Computed values

1. La2Co2Ge2C in No. 12: r²SCAN cell volume V (14 atoms) 258.0 Å³
2. cubic Na3Sb in Fm-3m: r²SCAN cell volume 413.1 Å³, number of formula units Z 4
3. C8H8OS2 in No. 2: r²SCAN+rVV10 unit cell volume (Z = 2) 383.4 Å³
4. Al3P2As in Cm: PET-MAD-S 1.6 (machine-learned potential) volume of the unit cell (Z = 4) 511.1 Å³
5. HfTi3C4 (hafnium titanium carbide) in No. 65: r²SCAN unit cell volume 172.2 Å³, number of formula units Z 2
6. OI-TiO2: HSE06+D3 conventional cell volume (Z = 8) 214.3 Å³
7. SrGaSiH in No. 186: r²SCAN cell volume V 151.7 Å³, number of formula units Z 2
8. Ca3Ag2Ge (calcium silver germanide) in No. 164: r²SCAN unit-cell volume 291.5 Å³, number of formula units Z 2, volume per atom 24.29 Å³
9. CsNaCuP (cesium sodium copper phosphide) in No. 11: HSE unit cell volume (8 atoms) 231.7 Å³
10. Ge7Sn in No. 156: PET-OMAD-S (machine-learned potential) unit cell volume 193.8 Å³, number of formula units Z 1
11. Cr2O3F in No. 38: r²SCAN+U+rVV10 volume of the unit cell 118.8 Å³, number of formula units Z 2
12. Sc2AgSi2 (scandium silver silicide) in No. 127: SCAN volume of the conventional unit cell (10 atoms) 176.0 Å³
13. Pd2Cu7AlSn2 in Imm2: GGA-PBEsol unit-cell volume 328.3 Å³, number of atoms in the cell 24, volume per atom 13.68 Å³
14. BaPdO3 in P63/mmc: r²SCAN unit cell volume 148.1 Å³, number of formula units Z 2
15. defect chalcopyrite CdAl2Se4 in No. 82: SevenNet-0 (machine-learned potential) cell volume V (Z = 2) 375.9 Å³
16. FePtF6 (iron platinum fluoride) in No. 148: r²SCAN unit cell volume (hexagonal axes, Z = 3) 303.7 Å³, volume per atom 12.65 Å³